Simulation summary

Within r2SCAN meta-GGA, Cu2HfTe3 (C2/m) is found to have a rms displacement at 298 K (Cu, a) of 0.120 Å, a rms displacement at 298 K (Cu, b) of 0.121 Å, a rms displacement at 298 K (Cu, c) of 0.112 Å, a rms displacement at 298 K (Hf, a) of 0.089 Å, a rms displacement at 298 K (Hf, b) of 0.091 Å and a rms displacement at 298 K (Hf, c) of 0.090 Å.
Within r2SCAN+rVV10, CuHg2GaSe4 (I-42m) is found to have a rms displacement at 298 K (Cu, c) of 0.145 Å, a rms displacement at 298 K (Cu, perpendicular to c) of 0.147 Å, a rms displacement at 298 K (Hg, c) of 0.154 Å, a rms displacement at 298 K (Hg, perpendicular to c) of 0.183 Å, a rms displacement at 298 K (Ga, c) of 0.112 Å and a rms displacement at 298 K (Ga, perpendicular to c) of 0.115 Å.
Within r2SCAN meta-GGA, AgAuSe4 (P2/c) is found to have a rms displacement at 298 K (Ag, a) of 0.150 Å, a rms displacement at 298 K (Ag, b) of 0.177 Å, a rms displacement at 298 K (Ag, c) of 0.160 Å, a rms displacement at 298 K (Au, a) of 0.098 Å, a rms displacement at 298 K (Au, b) of 0.118 Å and a rms displacement at 298 K (Au, c) of 0.095 Å.
Rb3Sc3ThTe8 (R-3m) was studied in r2SCAN+rVV10, where its rms displacement at 298 K (Te, c) equals 0.115 Å and its rms displacement at 298 K (Te, perpendicular to c) equals 0.108 Å.
Within r2SCAN meta-GGA, BHKO₉P₂Sc (P1̄, no. 2) is found to have a rms displacement at 298 K (P, a) of 0.072 Å, a rms displacement at 298 K (P, b) of 0.074 Å, a rms displacement at 298 K (P, c) of 0.079 Å, a rms displacement at 298 K (O, a) of 0.099 Å, a rms displacement at 298 K (O, b) of 0.101 Å and a rms displacement at 298 K (O, c) of 0.102 Å.
Within r2SCAN meta-GGA, BaCr₂K₂O₈ (R3̄m, no. 166) is found to have a rms displacement at 298 K (K, c) of 0.120 Å, a rms displacement at 298 K (K, perpendicular to c) of 0.134 Å, a rms displacement at 298 K (Ba, c) of 0.092 Å, a rms displacement at 298 K (Ba, perpendicular to c) of 0.208 Å, a rms displacement at 298 K (Cr, c) of 0.099 Å and a rms displacement at 298 K (Cr, perpendicular to c) of 0.105 Å.
anti-Ruddlesden-Popper Ca4Sb2O (I4/mmm) was studied in r2SCAN+rVV10, where its rms displacement at 298 K (Ca, c) equals 0.111 Å, its rms displacement at 298 K (Ca, perpendicular to c) equals 0.096 Å, its rms displacement at 298 K (Sb, c) equals 0.084 Å, its rms displacement at 298 K (Sb, perpendicular to c) equals 0.093 Å, its rms displacement at 298 K (O, c) equals 0.214 Å and its rms displacement at 298 K (O, perpendicular to c) equals 0.079 Å.
ordered Sr₀.₅Ca₀.₅TiO₃ (Pmc2₁, no. 26) was studied in r2SCAN meta-GGA, where its rms displacement at 298 K (Sr, a) equals 0.079 Å, its rms displacement at 298 K (Sr, b) equals 0.078 Å, its rms displacement at 298 K (Sr, c) equals 0.082 Å, its rms displacement at 298 K (Ca, a) equals 0.092 Å, its rms displacement at 298 K (Ca, b) equals 0.092 Å and its rms displacement at 298 K (Ca, c) equals 0.091 Å.